1. CdBaO2 [Pnma]: r²SCAN enthalpy of formation -2.05 eV per atom
2. CuPt3As8 [R-3]: r2SCAN+rVV10 cell volume per atom 17.8 Å3/atom
3. Au9Ag2Pt [P4/mmm]: r²SCAN (remark: metallic, and in good metals electrons carry most of the heat) B/G ratio 5.69, speed of sound (longitudinal) 3.27 km s⁻¹, shear wave velocity 1.23 km s⁻¹, average acoustic velocity 1.40 km s⁻¹, characteristic Debye temperature Θ 161 K, glass limit of κ_lat 0.48 W/m·K
4. TaTiO4 [I41md]: r2SCAN+U compression modulus 225 GPa
5. film of rhombohedral RbLuO2 (0001) on orthorhombic Ag2SeO4 (001): r2SCAN+rVV10 ideal work of separation (W_sep) 0.50 J/m², shortest interatomic distance across the interface 2.97 angstrom
6. C10H2Ag4O8 [P21/c]: r2SCAN+rVV10 elastic constant C11 107 GPa, elastic constant C12 46.7 GPa, elastic constant C13 57.6 GPa, elastic constant C22 48.7 GPa, elastic constant C23 40.9 GPa, elastic constant C33 79.5 GPa
7. PbCs2F6 [P-3m1], external pressure of 6 GPa: r²SCAN wavenumber of the lowest-lying optical phonon at the Brillouin zone centre (negative if imaginary) 86.98 cm-1, average ε_∞ 2.580, polarization-averaged long-wavelength refractive index 1.606, birefringence Δn (n_e − n_o) -0.023
8. BaSr2OsO6(O2) [P2/m]: r²SCAN energy above the convex hull 9 meV per atom, cohesive energy of the solid 5.14 eV per atom, D_calc 6.32 g/cc, formation energy per atom including spin-orbit coupling -2.098 eV per atom
9. Na2NpTeO7 [Ama2]: HSE max. abs. magnetic moment per Np atom (within atomic spheres) 0.85 Bohr magnetons
10. SnNaF2Br [P21/m], keeping the NaSnF2Cl lattice: TM calculated band-gap energy 3.09 eV
11. AuVTi2 [P4/mmm]: r²SCAN enthalpy of formation -0.27 eV per atom
12. C15 Co2Ti: r²SCAN electronic density of states at the Fermi level N(E_F) 0.72 per eV per atom